TiCu2P (I41/amd) by r²SCAN -> electronic DOS at the Fermi energy 0.50 per eV per atom
Mn-Pd-Zn compound MnPd3Zn2 (P4/mmm) by r²SCAN -> nearest-neighbour bond length d(Pd–Zn) 2.63 Å, nearest-neighbour bond length d(Mn–Pd) 2.71 Å